First-principles data

formula, symmetry, theory, remark, E − E(F-43m ordering) [meV/atom]
Sc₆AlGaO, P4₂/mmc, DFT-LDA, doubtful: it includes the strain energy of another functional's geometry, 0.300